Simulation summary

La2Ni3Rh (R-3m) | r2SCAN | unit cell volume (hexagonal axes, 18 atoms): 302.8 Å³ | volume per atom: 16.82 Å³
Hg5STe4 (R3m) | r2SCAN | unit cell volume (hexagonal axes): 1006 Å³ | number of formula units Z: 3
ZnAl2S4 (Fd-3m) | PBE | unit cell volume (Z = 8): 1028 Å³
PdIn (P6₃/mmc, No. 194) | HSE06 | unit cell volume: 81.33 Å³ | number of atoms in the cell: 4
CdBe₃S₃Se (Pmm2, No. 25) | PET-OMAD-S (machine-learned potential) | unit cell volume: 136.9 Å³ | number of atoms in the cell: 8
Nb₅Mo₄Fe (P4/mmm, No. 123) | r2SCAN | unit cell volume (10 atoms): 163.4 Å³ | volume per atom: 16.34 Å³
BaSr₂FeO₅ (Immm, No. 71) | PBEsol (remark: doubtful) | unit cell volume: 254.1 Å³ | number of atoms in the cell: 18
TaRu3Al2 (P4/mmm) | r2SCAN | unit cell volume (6 atoms): 85.02 Å³ | volume per atom: 14.17 Å³
BaZrO₃ (P6₃/mmc, No. 194) | r2SCAN | unit cell volume: 463.8 Å³ | number of atoms in the cell: 30
PdCuZn (I4mm, No. 107) | r²SCAN+rVV10 | unit cell volume (Z = 2): 77.95 Å³
CdPtF₆ (R3̄, No. 148) | r²SCAN+rVV10 | unit cell volume (hexagonal axes): 318.7 Å³ | number of atoms in the cell: 24
Zr₃S₅Se (Cm, No. 8) | PET-MAD-S 1.6+D3(BJ) (machine-learned potential) | unit cell volume (18 atoms): 418.2 Å³